Ti₅Si₃ deposited on GaAs (110)
functional: DFT-r2SCAN
interfacial energy γ: 0.842 J m⁻²

Ta on diamond(110)
functional: DFT-r2SCAN
interfacial energy γ: 2.85 J m⁻²

Ni₂Si deposited on Ga₂AsSb (001)
functional: DFT-r2SCAN
interfacial energy γ: 1.30 J m⁻²

Ni₃Si deposited on Si (001), with segregated Pt
functional: DFT-r2SCAN
interfacial energy γ: 0.40 J m⁻²